Computed values

Within PBE+D3(BJ), a free-standing 2D crystal of BiSbTe3 (space group #12) (number of layers: 1) is found to have a cleavage energy of 0.45 J m-2.